Computed values

[PBE] W5HfSi9 [Fmm2]: volume of the unit cell = 864.7 Å³, number of formula units Z = 4, volume per atom = 14.41 Å³
[HSE06] RbLiSnF6 [P312]: volume of the unit cell (Z = 1) = 155.5 Å³
[PBE+D3(BJ)] InBNAs [R3m]: volume of the unit cell (hexagonal axes) = 180.7 Å³, number of formula units Z = 3
[r²SCAN] YNb3C3 [P1]: volume of the unit cell = 292.9 Å³, number of formula units Z = 3, volume per atom = 13.95 Å³
[PBEsol] Sn5C3Ge2 [R3m]: volume of the unit cell (hexagonal axes, Z = 3) = 604.8 Å³
[PBE] Cs6RbPdTe2 [P-1]: volume of the unit cell (Z = 2) = 1224 Å³, volume per atom = 61.21 Å³
[rev-vdW-DF2] WMoTe4 [Pmma]: volume of the unit cell (12 atoms) = 305.0 Å³
[PBE] InGaAlP3 [P3m1]: volume of the unit cell (Z = 1) = 136.6 Å³
[PBEsol] KLaSn2Se6 [P4/mmm]: volume of the unit cell = 286.8 Å³, number of atoms in the cell = 10
[PBEsol] In3GaPAs3 [Cm]: volume of the unit cell (16 atoms) = 416.7 Å³
[SevenNet-l3i5+D3(BJ) (machine-learned potential)] CCl2OS [P21/c] (remark: doubtful: it relaxed to a cell whose proportions differ from the given one's by over 8%): volume of the unit cell = 461.2 Å³, number of formula units Z = 4, volume per atom = 23.06 Å³
[PBEsol] Sr2MnTeO6 [I4/m] (remark: not the ground state): volume of the unit cell = 255.7 Å³, number of formula units Z = 2
[PBEsol] GeZrO4 [Cmmm]: volume of the unit cell = 133.6 Å³, number of formula units Z = 2
[r²SCAN] Na2AlSi [P4/nmm]: volume of the unit cell (8 atoms) = 198.4 Å³
[LDA] SiGeC2 [P-6m2]: volume of the unit cell = 57.04 Å³, number of atoms in the cell = 4
[PET-MAD-S 1.6 (machine-learned potential)] Rb2CaH4 [I4/mmm]: volume of the unit cell (14 atoms) = 296.6 Å³
[r²SCAN] CsPdF4 [Imma]: volume of the unit cell (24 atoms) = 421.0 Å³, volume per atom = 17.54 Å³
[r²SCAN] YThHfN3 [P3m1]: volume of the unit cell (Z = 1) = 85.38 Å³
[r²SCAN] K2ZrO3 [Pnma]: volume of the unit cell = 427.4 Å³, number of formula units Z = 4
[PBEsol] TaNbAu4 [Cmmm]: volume of the unit cell = 201.7 Å³, number of formula units Z = 2
[r2SCANh] RbH2PO4 [I-42d]: volume of the unit cell (32 atoms) = 413.8 Å³, volume per atom = 12.93 Å³
[r2SCAN+D3(BJ)] Sn2Y2Cu2As3P [Cm]: volume of the unit cell = 445.6 Å³, number of formula units Z = 2
[r²SCAN] Hf3Te2 [I4/mmm]: volume of the unit cell = 257.4 Å³, number of atoms in the cell = 10
[r²SCAN] GeSi3C3Sn [Pmm2]: volume of the unit cell (8 atoms) = 111.4 Å³
[PET-MAD-S 1.6 (machine-learned potential)] Ti6CN5 [P-3m1]: volume of the unit cell = 116.0 Å³, number of atoms in the cell = 12
[PBEsol] SmIr3B [Pm-3m]: volume of the unit cell = 74.55 Å³, number of atoms in the cell = 5
[PBEsol] HgZn2Te3 [Imm2]: volume of the unit cell (Z = 2) = 358.7 Å³, volume per atom = 29.89 Å³
[r2SCAN+D3] Rb3(BF4)(BH4)2 [Imm2]: volume of the unit cell (Z = 2) = 521.3 Å³
[r²SCAN] NaRhF6 [R-3]: volume of the unit cell (hexagonal axes) = 313.4 Å³, number of formula units Z = 3
[PBE] Co2CrCGe [Cmcm]: volume of the unit cell (20 atoms) = 217.2 Å³
[r²SCAN] BaSrMg5Ag5 [Pmmm]: volume of the unit cell (Z = 1) = 288.6 Å³
[MACE-MPA-0 (machine-learned potential)] ScAlN2 [P3m1]: volume of the unit cell = 49.73 Å³, number of formula units Z = 1